{"compound": "ZrTe₃", "space_group": "P2₁/m", "system": "P substitutional on Te (P_Te) (site 3 of 3), 1 in every 24 substituted", "method": "HSE06+D3(BJ)", "substitution energy [eV]": 1.9}